Q: What does GGA-PBEsol give for Cu2 Hg1 Se4 Si1 (#121)?
A: The elastic constant C44 is 34.14 GPa, the Poisson's ratio (Hill average) is 0.340, the longitudinal speed of sound in a polycrystal is 4.027 km/s, the transverse speed of sound in a polycrystal is 1.981 km/s and the elastic Debye temperature is 235.9 K.

Task: estimate the HSE result for Au3 N1 O3 Se1 (#161).
Answer: calculated smallest direct gap 1.428 eV